Compound & Symmetry & Functional & Result \\
\hline
Ca2MgH2O2 & I4/mmm & r2SCAN+rVV10 & unit cell volume 178.5 Å³; number of formula units Z 2 \\
PdIn$_2$ & Pm$\bar{3}$m & r²SCAN & unit cell volume (12 atoms) 256.3 Å³; volume per atom 21.36 Å³ \\
LuNbSi & P4/nmm & r²SCAN & unit cell volume 118.1 Å³; number of atoms in the cell 6 \\
Nb$_3$Al$_3$C$_5$ & P6$_3$/mmc & PET-MAD-S 1.6 (machine-learned potential) & unit cell volume (Z = 2) 249.0 Å³; volume per atom 11.32 Å³ \\